DFT results

With DFT-r2SCAN, we obtain for CsNa2TaO4 in I-42m a unit cell volume (Z = 2) of 287.0 Å³ and a volume per atom of 17.94 Å³.
Calculations on tetragonal NaLi2AgI4 in I-42m with DFT-PBEsol yield a unit cell volume of 563.3 Å³, a number of atoms in the cell of 16 and a volume per atom of 35.21 Å³.
Calculations on tetragonal CoNiZn2 in P4/mmm with DFT-r2SCAN yield a unit cell volume of 45.74 Å³ and a number of formula units Z of 1.
Calculations on face-centered cubic Cd with PET-OMat-S (machine-learned potential) yield a unit cell volume of 90.67 Å³ and a number of atoms in the cell of 4.
With r2SCAN+rVV10, we obtain for SnClF in Pnma a unit cell volume of 273.2 Å³ and a number of formula units Z of 4.
Calculations on Cu2HgGeSe3S in Cm with DFT-r2SCAN yield a unit cell volume of 357.4 Å³ and a number of formula units Z of 2.
With DFT-r2SCAN, we obtain for trigonal HfNb3C4 in P-3m1 a unit cell volume (8 atoms) of 92.08 Å³.
Calculations on Sc6Al2O in Fm-3m with DFT-r2SCAN yield a unit cell volume of 688.7 Å³ and a number of formula units Z of 4.
Calculations on monoclinic Ca2Pt2GaSn3 in Cm with DFT-PBEsol yield a unit cell volume (Z = 2) of 342.4 Å³ and a volume per atom of 21.40 Å³.
Calculations on tetragonal CdCoO2 in P4/mmm with rev-vdW-DF2 yield a unit cell volume (4 atoms) of 45.59 Å³.
Calculations on rhombohedral Co3AlO6 in R3 with DFT-r2SCAN yield a unit cell volume (hexagonal axes, Z = 3) of 254.1 Å³.
With PET-MAD-S 1.6 (machine-learned potential), we obtain for tetragonal GaInN2 in P4/nmm a unit cell volume of 89.02 Å³ and a number of formula units Z of 2.
Calculations on orthorhombic LaSc2Si in Cmcm with PET-MAD-S 1.6 (machine-learned potential) yield a unit cell volume (16 atoms) of 404.6 Å³.
Calculations on monoclinic InGaBAlAs4 in Pm with PET-OMAD-S (machine-learned potential) yield a unit cell volume (Z = 1) of 172.7 Å³.
Calculations on orthorhombic Cs2Ca2SbAs in Pmma with r2SCAN+rVV10 yield a unit cell volume of 474.5 Å³ and a number of formula units Z of 2.
With DFT-PBE, we obtain for WOsB4 in P-6m2 a unit cell volume of 55.98 Å³, a number of atoms in the cell of 6 and a volume per atom of 9.330 Å³.
With r2SCAN+rVV10, we obtain for tetragonal Cs2Tl3I6Br in P4mm a unit cell volume (Z = 1) of 550.3 Å³.
With DFT-r2SCAN, we obtain for rhombohedral RbIrF6 in R-3m a unit cell volume (hexagonal axes) of 392.2 Å³ and a number of atoms in the cell of 24.
With DFT-r2SCAN, we obtain for KBiS2 in R-3m a unit cell volume (hexagonal axes) of 327.4 Å³ and a number of atoms in the cell of 12.
Calculations on tetragonal Mg2AuSn in P4/mmm with DFT-PBEsol yield a unit cell volume (Z = 1) of 81.22 Å³.
Calculations on hexagonal PdAg in P-6m2 with revPBE yield a unit cell volume of 33.93 Å³ and a number of formula units Z of 1.
With DFT-PBEsol, we obtain for defect chalcopyrite CdGa2Te4 a unit cell volume (14 atoms) of 439.3 Å³.
With DFT-HSE06, we obtain for tetragonal CsRbVF2Br4 in I-4m2 a unit cell volume of 593.2 Å³ and a number of formula units Z of 2.
Calculations on cubic RuGe in Pm-3m with DFT-PBE yield a unit cell volume of 28.38 Å³ and a number of formula units Z of 1.
With DFT-r2SCAN, we obtain for B20 RhSi in P213 a unit cell volume (Z = 4) of 102.9 Å³.
Calculations on Fe3Al2O2N in P-3m1 with DFT-r2SCAN yield a unit cell volume of 82.24 Å³ and a number of atoms in the cell of 8.
Calculations on MoSeBr in F-43m with optB86b-vdW yield a unit cell volume (Z = 16) of 1049 Å³ and a volume per atom of 21.85 Å³.
Calculations on cubic PbZrO3 in Pm-3m with DFT-r2SCAN yield a unit cell volume (5 atoms) of 71.59 Å³.
Calculations on BaSrGaSi in Amm2 with DFT-r2SCAN yield a unit cell volume (8 atoms) of 255.8 Å³ and a volume per atom of 31.98 Å³.
Calculations on orthorhombic Na3La2(BO3)3 in Amm2 with DFT-r2SCAN yield a unit cell volume (Z = 2) of 424.7 Å³.
Calculations on Ni2In-type SrF2 with PET-OMat-S (machine-learned potential) yield a unit cell volume (6 atoms) of 88.85 Å³ and a volume per atom of 14.81 Å³.
With DFT-r2SCAN, we obtain for CaSiN2 in P212121 a unit cell volume of 197.0 Å³, a number of atoms in the cell of 16 and a volume per atom of 12.31 Å³.